Simulation summary

Compound & Space group & System & Functional & Result \\
\hline
C4H6N4O3S2 & P-1, no. 2 & at p = 2 GPa & HSE06+D3 & longest distance from H to its first shell of neighbours 1.092 Å; change in volume -9.616 % \\
C6H12N2S4 & P-1, no. 2 & - & r2SCAN+D3(BJ) & longest distance from H to its first shell of neighbours 1.090 Å \\
C6H8N10O10 & P-1 & - & HSE06+D3 & longest distance from H to its first shell of neighbours 1.029 Å \\